Mo in Im-3m was studied in LDA, where its unit cell volume (2 atoms) equals 30.30 Å³.

rhombohedral O3 Ru1 Ti1 in R3c, no. 161 was studied in PET-OMat-S (machine-learned potential), where its conventional cell volume (hexagonal axes, Z = 6) equals 312.2 Å³ and its volume per atom equals 10.41 Å³.

rhombohedral Bi1 F6 Rb1 in R-3, no. 148 was studied in r2SCAN+rVV10, where its unit-cell volume (hexagonal axes) equals 381.4 Å³ and its number of atoms in the cell equals 24.

Within r²SCAN, MoVB4 in Immm is found to have a cell volume V of 99.24 Å³ and a number of atoms in the cell of 12.

monoclinic ordered W0.5Mo0.5STe in Cm, no. 8 was studied in rVV10, where its unit cell volume equals 275.6 Å³, its number of atoms in the cell equals 12 and its volume per atom equals 22.97 Å³.

trigonal Hg3 S1 Se2 in P3m1, no. 156 was studied in Stillinger-Weber (force field), where its unit-cell volume (Z = 2) equals 324.9 Å³.

cubic Al3 Pu1 in Pm-3m, no. 221 was studied in GGA-PBEsol, where its conventional cell volume (4 atoms) equals 74.49 Å³ and its volume per atom equals 18.62 Å³.

Within GGA-PBEsol, tetragonal Be1 Cd4 Te5 in I-4, no. 82 is found to have a unit cell volume (20 atoms) of 624.6 Å³ and a volume per atom of 31.23 Å³.